Calculated properties

| compound | symmetry | system | theory | result |
|---|---|---|---|---|
| BaGe(AsO4)2 | C2/m | at 600 K | DFT (r2SCAN) | cutoff frequency for 50% of the phonon heat transport 81 cm^-1; cutoff frequency for 90% of the phonon heat transport 433 cm^-1 |
| orthorhombic Ga2SrS4 | Cccm | - | r²SCAN shifted to the HSE06 gap | na(589 nm) 2.38; refractive index along the b axis at 589 nm 2.21; c-axis refractive index at 589 nm 2.21 |